formula	symmetry	theory	result
LuAu2	I4/mmm	PBEsol	unit cell volume 115.7 Å³; number of formula units Z 2
InGa$_3$O$_6$	R$\bar{3}$	PBEsol	unit cell volume (hexagonal axes) 330.8 Å³; number of formula units Z 3
CaBiSe$_2$F	P4/nmm	HSE06+D3	unit cell volume 226.8 Å³; number of atoms in the cell 10; volume per atom 22.68 Å³
palladium(II) disulfate (PdS$_2$O$_7$)	P2$_1$/c	r2SCAN	unit cell volume (Z = 4) 528.0 Å³
Y2Si(PO4)2(P2O7)	P21212	r2SCAN	unit cell volume 626.1 Å³; number of formula units Z 2; volume per atom 14.23 Å³
SiSSe	P1	PBEsol	unit cell volume (Z = 4) 283.8 Å³; volume per atom 23.65 Å³
Na$_2$YCuSe$_3$	P6$_3$/mmc	HSE06	unit cell volume 326.9 Å³; number of formula units Z 2
LiInF4	Pbcn	r2SCAN	unit cell volume 276.7 Å³; number of atoms in the cell 24; volume per atom 11.53 Å³
LiLuS$_2$	R$\bar{3}$m	vdW-DF2	unit cell volume (hexagonal axes) 250.2 Å³; number of atoms in the cell 12
YPSe$_3$	P2$_1$/c	r²SCAN+rVV10	unit cell volume (Z = 4) 496.6 Å³
MgGeSi	R3m	PET-OMAD-S (machine-learned potential)	unit cell volume (hexagonal axes, Z = 3) 176.6 Å³
rutile iridium(IV) oxide	-	SevenNet-0 (machine-learned potential)	unit cell volume 65.98 Å³; number of formula units Z 2
SnZnTe$_2$	P$\bar{6}$m2	PBE+D3(BJ)	unit cell volume (Z = 2) 275.9 Å³
NiGe$_3$	R$\bar{3}$m	r2SCAN	unit cell volume (hexagonal axes, Z = 36) 2530 Å³; volume per atom 17.57 Å³
Li$_2$AgP	P6$_3$/mmc	MACE-MPA-0 (machine-learned potential)	unit cell volume (Z = 2) 126.6 Å³; volume per atom 15.83 Å³
Li$_2$MgCl$_4$	Cmc2$_1$	PBEsol	unit cell volume (Z = 4) 656.9 Å³; volume per atom 23.46 Å³